DFT results

## ordered NaBr0.25Cl0.75O3 (R3)
DFT-r2SCAN results
minimum Cl–O interatomic distance: 1.49 Å
minimum Br–O interatomic distance: 1.66 Å
minimum Na–O interatomic distance: 2.36 Å

## Hf2Cr3Co (C2/m)
DFT-r2SCAN results
elastic shear modulus: 66.3 GPa
Young modulus: 167 GPa
Poisson's ratio: 0.26
density ρ: 10.4 g/cm3
bulk modulus under hydrostatic loading: 112 GPa
universal anisotropy index (5G_V/GR + KV/KR − 6): 0.64

## hafnium barium titanium oxide glass (Hf0.51Ba0.28Ti0.21O1.72)
r2SCAN+rVV10 results
remark: a learned potential made the glass
mean Born effective charge (BEC) on barium atoms: 2.82 e
mean Born effective charge (BEC) on hafnium atoms: 4.73 e
mean Born effective charge (BEC) on oxygen atoms: -2.39 e
mean Born effective charge (BEC) on titanium atoms: 4.20 e

## ZrNi2B2C (110) (I4/mmm), NM calculation
DFT-r2SCAN results
work function Φ: 4.07 eV

## Al0.5Ga0.5N–Al0.6875Ga0.3125N heterointerface, coherently strained to (0001)-oriented AlN
HSE06 + spin-orbit coupling results
remark: this method failed a lab check: barrier for holes
valence band discontinuity ΔEv (positive if higher in Al0.5Ga0.5N): 0.148 eV

## Cu4Au3Zn4 (Immm)
DFT-r2SCAN results
ħω_p: 7.03 eV
rms Fermi velocity ⟨v_F²⟩^(1/2): 10.2 ×10⁵ m/s
resistivity–mean free path product (ρλ): 10.8 ×10⁻¹⁶ Ω m²
smallest principal plasma frequency: 6.54 eV
ωp,max: 7.70 eV
ρ0λ along the best axis: 9.49 ×10⁻¹⁶ Ω m²

## Sr2FeO3 (Immm), calculated at 600 K
r2SCAN+U results
lattice thermal conductivity along the a axis within a single 100 nm grain: 2.3 W/(m·K)
b-axis lattice thermal conductivity of a single 100 nm grain: 3.1 W/(m·K)
lattice thermal conductivity along the c axis within a single 100 nm grain: 2.6 W/(m·K)

## GeTe (Pnma)
r2SCAN+rVV10 results
formation energy: -0.01 eV/atom
lab value: GeTe (R3m): formation enthalpy = -33.4 kJ/mol, or -0.173 eV/atom (298 K)

## Ga4SnS4 (Pa-3)
r2SCAN, without spin-orbit coupling, over all directions results
CBM effective mass: 0.28 m0

## KI3 (Pnma), (010) surface
DFT-r2SCAN results
valence band maximum below the vacuum level: 6.20 eV

## Sr3SiS (Pm-3m)
CAM-B3LYP results
atomic volume: 34.7 A^3/atom

## ordered GeTe0.75S0.25 (010) (P2/c), terminated by Te over Ge2S, from the bulk band edges
r2SCAN+rVV10 results
conduction band minimum below the vacuum level: 4.24 eV

## MgRhSb (F-43m)
DFT-r2SCAN results
bandgap calculated with spin–orbit coupling (SOC): 0.00 eV

## Cs3MnCl5 (I4/mcm)
r2SCAN+U+rVV10 results
largest on-site spin moment (sphere-integrated): 4.30 μ_B

## Mg5Sb4O15 (P1)
DFT-r2SCAN results
density ρ: 5.40 g/cm3
energy above the lowest-energy combination of other phases: 70 meV atom⁻¹
atomization energy per atom: 4.70 eV/atom

## calcite-type GaBO3 (R-3c)
DFT-r2SCAN results
Fröhlich coupling constant αh: 3.8
Frohlich parameter (electron): 2.0

## Ag4Zn (R-3m)
DFT-r2SCAN results
spectral reflectance R(λ) at 450 nm: 84 %
spectral reflectance R(λ) at 550 nm: 88 %
spectral reflectance R(λ) at 633 nm: 89 %
spectral reflectance R(λ) at 650 nm: 90 %

## CsRb2PuI8 (P2/m)
r2SCAN+U results
magnetisation μ0M: 0.006 T
spin polarization ratio at the Fermi level: 74 %

## Ti2TaNbN4 (I4/mmm), (100) surface, 4.3 Å film
DFT-PBEsol results
work function Φ: 3.05 eV

## CaAl2SiO6 (Cc), Al on Si's site
r2SCAN with HSE06 band edges results
remark: further charges may be stable
trap level Et − Ev (-1/0): 1.69 eV
trap depth Ec − Et (-1/0): 4.96 eV

## Ti6CoTe2 (P-62m)
DFT-r2SCAN results
ε2 at 0.5 eV excluding the intraband (Drude) term: 33
ε2 at 0.75 eV excluding the intraband (Drude) term: 52
ε2 at 1 eV excluding the intraband (Drude) term: 44
ε2 at 1.25 eV excluding the intraband (Drude) term: 35
ε2 at 1.5 eV excluding the intraband (Drude) term: 27
ε2 at 2 eV excluding the intraband (Drude) term: 20

## YGe2 (Cmmm)
DFT-r2SCAN results
elastic shear modulus: 42.2 GPa
Young modulus: 107 GPa
Poisson's ratio: 0.27
density ρ: 6.03 g/cm3
bulk modulus under hydrostatic loading: 76.0 GPa
universal anisotropy index (5G_V/GR + KV/KR − 6): 1.7

## Eu3RuO7 (Cmcm)
DFT-r2SCAN results
c-axis hole effective mass: 3.4 m0
hole effective mass along b: 5.8 m0
hole eff. mass (a direction): 36 m0

## AgPtF5 (C2/c), electron transport
r2SCAN + spin-orbit coupling results
remark: The undoped crystal's own electrons and holes change the coefficient by 10 μV/K or more up to 10¹⁹ per cm³ at 600 K and up to 10²⁰ at 900 K, and the second set's often at heavier doping and lower temperature too. Those values hang on the gap, and on giving electrons and holes the same relaxation time. r2SCAN usually makes a gap too narrow. HSE06 gives these bands a gap of 1.82 eV
maximum S²σ/τ at 300 K: 22 ×10¹⁰ W/(m K² s)
maximum S²σ/τ at 600 K: 34 ×10¹⁰ W/(m K² s)
maximum S²σ/τ at 900 K: 42 ×10¹⁰ W/(m K² s)